crystal & case & functional & remark & effective electron–electron correlation energy U (charge state +1) [eV] & effective electron–electron correlation energy U (charge state 0) [eV] \\
\hline
amorphous AlN & V on Al's site, mean over sites & HSE & this method failed its lab check in oxides; a learned potential made the glass & 0.97 & 1.82 \\